intermetallic Ta3MoW4 (Cmmm) / PET-MAD-S 1.6 (machine-learned potential) / volume of the conventional unit cell (Z = 2) 265.1 Å³ / volume per atom 16.57 Å³
scandium indium oxide ScInO3 (R3c) / DFT-PBE / unit cell volume (hexagonal axes, Z = 6) 377.4 Å³
quartz (SiO2) (P3121) / DFT (LDA) / unit-cell volume (Z = 3) 110.6 Å³
Chevrel phase Mo6HoSe8 / DFT-r2SCAN / volume of the unit cell (hexagonal axes, 45 atoms) 921.6 Å³
Li3PmBi2S6 (C2/m) / DFT-r2SCAN / unit-cell volume (24 atoms) 520.1 Å³
calcium manganese oxide CaMnO2 (P42/mmc) / r²SCAN+U / conventional cell volume (16 atoms) 197.0 Å³
intermetallic Co3CuNi (Cm) / HSE12s / cell volume V (10 atoms) 127.2 Å³ / volume per atom 12.72 Å³
TlGaMgSe2Te2 (C2) / r²SCAN+SOC / unit cell volume 433.8 Å³ / number of atoms in the cell 14
pyrite PtN2 / LAK / unit-cell volume (12 atoms) 116.1 Å³
zirconium tin sulfide ZrSnS4 (C2/c) / r²SCAN+D3(BJ) / cell volume 554.4 Å³ / number of atoms in the cell 24
lithium manganese tin selenide Li2MnSnSe4 (I-4) / DFT-HSE06 / unit cell volume (Z = 2) 411.7 Å³
hollandite Cr4KO8 / DFT-r2SCAN / unit-cell volume (Z = 2) 279.0 Å³
CsPbIClBr (Pmmm) / PET-MAD-S 1.6 (machine-learned potential) / unit-cell volume 214.6 Å³ / number of atoms in the cell 5
intermetallic Sr3CaZn2 (P4/mmm) / WC / unit cell volume (6 atoms) 197.1 Å³
RbCaBi (P4/nmm) / r²SCAN+rVV10 / unit cell volume 252.2 Å³ / number of formula units Z 2
Ca3At4I2 (P-1) / rVV10 / unit cell volume 379.2 Å³ / number of formula units Z 1